First-principles data

LiBF$_{4}$ [P4/n, no. 85]; r2SCAN+rVV10; volume of the conventional unit cell (12 atoms): 144.1 Å³
TiV5W6 [Immm]; PBEsol; unit cell volume: 344.9 Å³; number of atoms in the cell: 24
FePd [P4/nmm, no. 129]; r2SCAN; unit-cell volume: 54.92 Å³; number of formula units Z: 2; volume per atom: 13.73 Å³
CaAgIn$_{4}$ [Cmcm, no. 63]; revTPSS; conventional cell volume: 577.0 Å³; number of formula units Z: 4